formula & symmetry & method & remark & result \\
\hline
CuBr & P$\bar{4}$3m, #215 & r²SCAN+D4 & - & volume of the unit cell 162.6 Å³; number of formula units Z 4 \\
SrCaN & R3m, #160 & DFT (r2SCAN) & - & volume of the unit cell (hexagonal axes) 240.4 Å³; number of formula units Z 3 \\
Fe2GeO4 & Fd-3m & MS2 & - & volume of the unit cell 530.3 Å³; number of formula units Z 8 \\
ScW5 & Cmmm & DFT (r2SCAN) & - & volume of the unit cell (12 atoms) 196.7 Å³ \\
CaTi(BO$_3$)$_2$ & R$\bar{3}$, #148 & DFT (r2SCAN) & - & volume of the unit cell (hexagonal axes, 30 atoms) 312.9 Å³; volume per atom 10.43 Å³ \\
KNa$_2$BiCl$_6$ & R3, #146 & r²SCAN+rVV10 & - & volume of the unit cell (hexagonal axes, 30 atoms) 839.4 Å³ \\
K$_2$RuO$_2$F$_4$ & C2/m, #12 & DFT (r2SCAN) & doubtful: two programs disagree under PBEsol & volume of the unit cell 261.3 Å³; number of formula units Z 2 \\
ordered Si$_{0.5}$Sn$_{0.25}$Ge$_{0.25}$ & C2/m, #12 & DFT (PBEsol) & doubtful: a label or description may not fit the structure that was computed & volume of the unit cell (8 atoms) 210.2 Å³ \\
Ag$_2$Se & I4/mmm, #139 & DFT (r2SCAN) & - & volume of the unit cell 130.5 Å³; number of atoms in the cell 6 \\
PbMg$_{11}$Zn$_{24}$O$_{36}$ & Fmm2, #42 & r²SCANh & - & volume of the unit cell 3433 Å³; number of formula units Z 4 \\
La2Rh & Pnma & DFT (r2SCAN) & - & volume of the unit cell 394.6 Å³; number of atoms in the cell 12 \\
NiAs-type ZrTe & P6$_3$/mmc, #194 & DFT (PBE) & - & volume of the unit cell (Z = 2) 96.40 Å³; volume per atom 24.10 Å³ \\
A15 Zr$_3$Au & - & optB88-vdW & - & volume of the unit cell 167.0 Å³; number of formula units Z 2 \\
Ge$_2$Si$_3$ & Imm2, #44 & GFN1-xTB (tight binding) & - & volume of the unit cell 457.4 Å³; number of formula units Z 4 \\
Zr$_3$Ge$_3$N$_8$ & Imm2, #44 & DFT (PBE) & - & volume of the unit cell 350.2 Å³; number of atoms in the cell 28 \\
Pb$_2$ScBiO$_6$ & Fm$\bar{3}$m, #225 & hybrid DFT (HSE06) & - & volume of the unit cell (Z = 4) 563.6 Å³; volume per atom 14.09 Å³ \\
(SOCl$_2$)$_2$(Cl$_2$) & P$\bar{1}$, #2 & r²SCAN+rVV10 & - & volume of the unit cell (Z = 1) 250.8 Å³ \\
CsN3 & Pnma & r²SCAN+rVV10 & - & volume of the unit cell 369.0 Å³; number of atoms in the cell 16 \\
SmBiO$_2$Br$_2$ & P4mm, #99 & r²SCAN+rVV10 & - & volume of the unit cell (6 atoms) 122.3 Å³ \\
Ge$_2$SeTe & Cm, #8 & PET-OMat-S (machine-learned potential) & - & volume of the unit cell 631.9 Å³; number of formula units Z 6; volume per atom 26.33 Å³ \\
half-Heusler TiFeSb & - & DFT (PBEsol) & - & volume of the unit cell (Z = 4) 202.5 Å³ \\
TlPb$_2$F$_5$ & I4/mmm, #139 & DFT-LDA & - & volume of the unit cell 266.3 Å³; number of formula units Z 2 \\
YLu$_3$Sb$_2$Te$_2$ & Cm, #8 & r²SCAN+SOC & - & volume of the unit cell 451.1 Å³; number of formula units Z 2; volume per atom 28.19 Å³ \\
Cs2Pb2Br3I3 & Cmmm & SevenNet-0 (machine-learned potential) & - & volume of the unit cell 960.3 Å³; number of formula units Z 2; volume per atom 48.01 Å³ \\
PdTe$_5$ & Cmmm, #65 & DFT (PBEsol) & - & volume of the unit cell 341.7 Å³; number of formula units Z 2 \\
CoTi$_2$Se$_4$ & C2/m, #12 & DFT (r2SCAN) & - & volume of the unit cell (Z = 2) 265.6 Å³ \\
SrLaInO$_4$ & I4mm, #107 & SevenNet-0 (machine-learned potential) & - & volume of the unit cell 220.0 Å³; number of formula units Z 2; volume per atom 15.71 Å³ \\
LaAl$_4$Si$_3$ & C2/m, #12 & DFT (r2SCAN) & - & volume of the unit cell 662.7 Å³; number of atoms in the cell 32; volume per atom 20.71 Å³ \\
Nb4AlC3 & P63/mmc & DFT (r2SCAN) & - & volume of the unit cell 207.5 Å³; number of atoms in the cell 16 \\
Na2VS2F & C2/m & DFT (PBEsol) & - & volume of the unit cell (Z = 2) 186.7 Å³ \\
Ba3P2Se8 & R-3m & SevenNet-0 (machine-learned potential) & - & volume of the unit cell (hexagonal axes) 1191 Å³; number of formula units Z 3; volume per atom 30.54 Å³ \\
ScHf$_5$Pd$_{16}$Si$_7$ & Pmm2, #25 & DFT (r2SCAN) & - & volume of the unit cell 889.1 Å³; number of formula units Z 2; volume per atom 15.33 Å³ \\